Within r2SCAN+U, WMnBiO6 (space group #9) is found to have a Pugh's ductility index (B/G) of 1.58, a compressional wave velocity of 4.42 km/s, a sound velocity v_T (shear mode) of 2.59 km/s, an average acoustic velocity of 2.87 km/s, a Debye temperature T_D of 363 K and a minimum phonon thermal conductivity of 0.96 W/mK.
Within DFT-r2SCAN, Zr2La2O7 (space group #36) is found to have an electron Fröhlich coupling constant of 4.26, a polaron binding energy for electrons of 271 meV and an effective LO phonon energy ħω_LO of 61 meV.